Simulation summary

compound  space group  theory  result
LaYMg2Au4  R-3m  r2SCAN  unit cell volume (hexagonal axes) 529.4 Å³; number of formula units Z 3
Zr2As2S  P63/mmc  PET-MAD-S 1.6 (machine-learned potential)  unit cell volume 221.9 Å³; number of atoms in the cell 10; volume per atom 22.19 Å³
VN4Br2  I4/mmm  r²SCAN+rVV10  unit cell volume (Z = 2) 256.9 Å³; volume per atom 18.35 Å³
HfNiSi  Pnma  PBEsol  unit cell volume 170.8 Å³; number of formula units Z 4
C40 TaSi2  P6422  r2SCAN  unit cell volume 129.9 Å³; number of formula units Z 3
InAl3GaSb5  Pm  PBEsol  unit cell volume (20 atoms) 603.6 Å³
Li3TaO4  C2/m  PET-MAD-S 1.6 (machine-learned potential)  unit cell volume 149.1 Å³; number of atoms in the cell 16
PdC2  Pa-3  PBEsol  unit cell volume 119.4 Å³; number of formula units Z 4; volume per atom 9.949 Å³
Hf5C4O  Immm  HSE06  unit cell volume (Z = 2) 247.6 Å³; volume per atom 12.38 Å³
NbPd2  I4/mmm  rMS-RPBEl  unit cell volume (6 atoms) 94.94 Å³
CaLaPdCu  Amm2  PBEsol  unit cell volume (8 atoms) 188.5 Å³; volume per atom 23.56 Å³
RbPu3Br8  Pm-3m  r²SCAN+rVV10  unit cell volume 390.7 Å³; number of formula units Z 1
YCoAl2  Cmcm  r2SCAN  unit cell volume 282.4 Å³; number of atoms in the cell 16
Cu4AgAl5  P4/mmm  HSE06  unit cell volume (10 atoms) 140.6 Å³; volume per atom 14.06 Å³
CaFeO2  P-421m  r²SCAN+U  unit cell volume 102.5 Å³; number of atoms in the cell 8
YbCd6  I23  HSE06+D3  unit cell volume (Z = 24) 3647 Å³
NaPb2  P6/mmm  r2SCAN  unit cell volume (3 atoms) 89.67 Å³
rock-salt GaAs  Fm-3m  PBE+D3(BJ)  unit cell volume (Z = 4) 150.3 Å³
CaLaSi  P63/mmc  r2SCAN  unit cell volume 161.7 Å³; number of atoms in the cell 6; volume per atom 26.95 Å³
TlY2CuS4  Cmcm  PET-MAD-S 1.6 (machine-learned potential)  unit cell volume 737.4 Å³; number of formula units Z 4
AgFeSb  P4/nmm  r²SCAN+rVV10  unit cell volume 110.2 Å³; number of formula units Z 2
Al4PAsSb2  P-4m2  HSE06  unit cell volume 202.4 Å³; number of formula units Z 1
Au3HfTe4  P-43m  r²SCAN+rVV10  unit cell volume 232.7 Å³; number of atoms in the cell 8; volume per atom 29.09 Å³
NaLi7F8  Fm-3m  HSE06  unit cell volume 555.5 Å³; number of atoms in the cell 64